When B4GdV (P6/mmm, No. 191) is calculated with DFT-r2SCAN, the unit cell volume is 58.68 Å³ and the number of atoms in the cell is 6.

We ran r²SCAN+rVV10 on As3Ge2LiO12 (R-3c, No. 167) and found that its unit cell volume (hexagonal axes) is 1338 Å³ and its number of atoms in the cell is 108.

When GeTiY (P4/nmm, No. 129) is calculated with DFT-r2SCAN, the unit cell volume is 126.0 Å³ and the number of atoms in the cell is 6.

When Co2RuPtSi8 (Pmm2) is calculated with DFT-r2SCAN, the unit cell volume is 166.3 Å³, the number of formula units Z is 1 and the volume per atom is 13.86 Å³.